Computed values

formula & space group & theory & remark & magnetic moment [μB/formula unit] \\
\hline
RuVO4 & I41md & r²SCAN+U & - & 1.06 \\
tetragonal Ta3Tc & P4/mmm, tetragonal & r2SCAN meta-GGA & - & 0.00 \\
CaFeSn2O6 & P42/nmc & r²SCAN+U & - & 4.0 \\
tetragonal Cs3OsS4 & I4/mmm, tetragonal & TASK & another spin order may be lower & 1.00 \\
YIr2BeSi & I4mm & DFT (PBEsol) & - & 0.00 \\
cubic Ti2FeIr & Fm-3m, cubic & DFT-LDA & - & 0.74 \\
trigonal Ti9C8As2 & P-3m1, trigonal & r2SCAN meta-GGA & - & 0.00 \\
hexagonal Dy2MnIr3 & P63/mmc, hexagonal & r2SCAN meta-GGA & 4f moments left out & 0.00 \\
hexagonal Nb5Se8 & P63/mmc, hexagonal & r²SCAN+rVV10 & - & 1.44 \\
HgZn2Te3 & Cc & r²SCAN+rVV10 & - & 0.00 \\
tetragonal Ti2Ge & P4/nmm, tetragonal & r2SCAN meta-GGA & - & 0.00 \\
Rb4CdAs2 & R-3m & r²SCAN+rVV10 & - & 0.00 \\
cubic Ra2AmWO6 & Fm-3m, cubic & r²SCAN+U & - & 7.0 \\
cubic RbMoIn2F6 & Fm-3m, cubic & DFT (PBE) & another spin order may be lower & 3.0 \\
rhombohedral Mg3RuO6 & R-3, rhombohedral & r2SCAN meta-GGA & - & 2.0 \\
cubic MnFeNiGa & F-43m, cubic & DFT-LDA & - & 3.98 \\
rhombohedral FeAl2Te4 & R-3m, rhombohedral & r²SCAN+rVV10 & - & 0.00 \\
cubic HfMo2 & Fd-3m, cubic & r2SCAN meta-GGA & - & 0.00 \\
Na2W4O13 & P21 & r2SCAN meta-GGA & - & 0.00 \\
monoclinic FeCl2·2H2O & Cm, monoclinic & r²SCAN+U+rVV10 & - & 0.00 \\
hexagonal Ni3Ir & P63/mmc, hexagonal & r2SCAN meta-GGA & - & 3.50 \\
hexagonal Fe4N & P63/mmc, hexagonal & r2SCAN meta-GGA & - & 11.26 \\
tetragonal KZn2As2 & I4/mmm, tetragonal & r²SCAN+rVV10 & - & 0.00 \\
tetragonal Cs2Co4Zn2O7 & P42/mnm, tetragonal & r2SCAN meta-GGA & - & 0.00 \\